First-principles data

formula	space group	theory	total magnetic moment per atom [Bohr magnetons per atom]
cubic Dy4Ni4BiSb3	P-43m	PBEsol	1.65
Co3Ni4Pd	C2/m	r2SCAN	1.12